ScTi$_{2}$N (Cmmm, #65) | r2SCAN, from the optical spectrum | ħω_p (Drude) 3.72 eV
CaLa3Te4 (Pm-3m) | r2SCAN+rVV10, from the optical spectrum | ħω_p (Drude) 4.39 eV
LiCu$_{2}$Au$_{8}$ (C2/m, #12) | r2SCAN, from the optical spectrum | ħω_p (Drude) 7.11 eV
Pt$_{2}$InGa (Pmmn, #59), wavelength: 920, thickness: 10 | r2SCAN, from the optical spectrum | ħω_p (Drude) 6.30 eV